{"compound": "AgAsO3", "space_group": "No. 148", "system": "n-type carriers", "method": "r2SCAN+SOC", "remark": "The undoped crystal's own electrons and holes change the coefficient by 10 μV/K or more up to 10¹⁸ per cm³ at 900 K, and the second set's often at heavier doping and lower temperature too. Those values hang on the gap, and on giving electrons and holes the same relaxation time. r2SCAN usually makes a gap too narrow. HSE06 gives these bands a gap of 2.17 eV", "Seebeck coefficient at 300 K (doping 1e+18 per cm³) [μV/K]": -332, "Seebeck coefficient at 300 K (doping 1e+19 per cm³) [μV/K]": -151, "Seebeck coefficient at 300 K (doping 1e+20 per cm³) [μV/K]": -41}